Simulation summary

At the r2SCAN+rVV10 level, monoclinic NiSe₃SnTi (P2₁/m, #11) shows a Ni 3d contribution to N(EF) in states per eV per Ni atom of 0.16, a Ti 3d contribution to N(EF) in states per eV per Ti atom of 0.38, a Sn 5s contribution to N(EF) in states per eV per Sn atom of 0.007, a Sn 5p contribution to N(EF) in states per eV per Sn atom of 0.023 and a Se 4p contribution to N(EF) in states per eV per Se atom of 0.053.
According to r2SCAN, cubic Ba₄Cu₃O₉Sn (Pm3̄n, #223) has a minimum copper–oxygen bond distance d_min of 1.92 Å, a minimum tin–oxygen bond distance d_min of 2.07 Å and a minimum barium–oxygen bond distance d_min of 2.82 Å.
According to PBEsol, rorisite (CaClF) (+2.4% equibiaxial strain in (001)) has an E_strain of 4.603 meV/atom and an average in-plane stress (tensile positive) of 1.789 GPa.
According to r2SCAN, orthorhombic EuIn₄Ir (Cmcm, #63) has an unscreened Drude plasma energy of 3.31 eV, a lowest bare plasma energy over all polarisations of 2.90 eV, a lowest-energy plasmon of 12.05 eV, a LSPR quality factor −ε′/ε″ (λ = 633 nm) of 0.25, a solar absorptance of an opaque sample of 36 % and a T_lum (film thickness 10 nm) of 24 %.
At the PET-OMat-S+D3(BJ) (machine-learned potential) level, monoclinic CaCdSeTe₂Zn (C2, #5) shows a ΔEf of -0.73 eV per atom.
According to r2SCAN shifted to the HSE06 gap, monoclinic F₇Rb₂Re (C2/c, #15) has an optical absorption edge at 1 μm⁻¹ (direct transitions only) of 6.97 eV, a calculated optical absorption onset relative to Eg of 3.32 eV, an optical absorption edge at 10 μm⁻¹ (direct transitions only) of 7.33 eV, an α at 589 nm (direct transitions only) of 0.00 per μm and a maximum theoretical PV efficiency for a 0.5-micrometer-thick absorber (direct absorption only) of 0.2 %.
At the r2SCAN level, Sc3SiN (P4/mbm) shows a ΔEf of -1.27 eV per atom.
According to r2SCAN+rVV10, orthorhombic BiGeS₄ (P2₁2₁2, #18) has a ΔEf of -0.36 eV per atom.